First-principles data

crystal & symmetry & case & functional & result \\
\hline
chalcopyrite zinc germanium phosphide & I$\bar{4}$2d & Co at the Ge position, substituted fraction x = 1/8 & DFT-HSE06 & calculated energy separation between the highest filled and lowest empty states 0.000 eV; total magnetic moment per cell 1 μ_B; largest single-site spin moment (m$_{max}$) 1.666 μ_B \\
Al$_6$CoGa$_2$ & P$\bar{6}$2m & - & DFT-r2SCAN & ΔE$_f$ -0.12 eV/atom \\
K$_2$SiTe$_4$Zn & I$\bar{4}$2m & - & r2SCAN+SOC & VB spin splitting 0.00 meV; spin splitting Δ$_{CB}$ 0.00 meV; conduction-band spin-splitting constant α 0.11 eV Å \\
SrHfS3 & R-3 & - & r2SCAN+rVV10 & average volume of strontium atoms by Bader partitioning 19.4 Å3; average volume of hafnium atoms by Bader partitioning 12.5 Å3; average volume of sulfur atoms by Bader partitioning 31.1 Å3 \\
Cd$_2$Tb & P6/mmm & neutral vacant Tb site, Tb-rich regime & DFT-r2SCAN & formation energy of the unrelaxed defect 2.24 eV; change in total magnetic moment excluding 4f moments -1.1 μ_B \\
GdAgO3 & Pbcm & - & DFT-HSE06 & calculated smallest direct gap 2.88 eV; calculated E$_g$^SOC 2.86 eV \\
Na$_2$Co$_2$(C$_2$O$_4$)$_3$·2H$_2$O & P2$_1$/c & - & r2SCAN+U+rVV10 & elastic tensor component C$_{46}$ 1.5 GPa \\
NaCuTiSeS2 & Cmcm & - & DFT-r2SCAN & principal EFG component V$_{zz}$ at the Na site 0.29 ×10²¹ V/m²; Na quadrupolar asymmetry parameter η$_Q$ 0.59; absolute value of eQV_zz/h at the sodium nucleus 0.727 MHz; highest pure quadrupole resonance frequency of sodium 0.384 MHz; principal EFG component V$_{zz}$ at the Cu site 1.26 ×10²¹ V/m²; Cu quadrupolar asymmetry parameter η$_Q$ 0.95 \\
AsCuSr & P6$_3$/mmc & - & HSE06+SOC & Seebeck coefficient along a at zero doping and T = 300 K 420 μV K⁻¹; Seebeck coefficient along a at zero doping and T = 600 K 206 μV K⁻¹; Seebeck coefficient along a at zero doping and T = 900 K 153 μV K⁻¹; intrinsic c-axis thermopower at room temperature 414 μV K⁻¹ \\
C2H8AsNO3 & P21 & - & r2SCAN+rVV10 & m$_e$* at 12° from a 1.6 m_0; m$_e$* (12° from c*) 2.6 m_0; b-axis electron effective mass 6.1 m_0 \\
Se$_2$Zr$_3$ & I4/mmm & under 4.5 GPa & DFT (LDA) & electronic density of states near the Fermi level (within about 0.2 eV) 0.504 states/eV per atom \\
nickel aluminate & P4$_1$22 & at a temperature of 600 K & r2SCAN+U & single-grain lattice thermal conductivity κ$_l$ (a axis, 100 nm grain) 8.0 W/m-K; lattice thermal conductivity along the b axis within a single 100 nm grain 8.0 W/m-K; κ$_L$ along c in a single 100 nm grain 8.6 W/m-K \\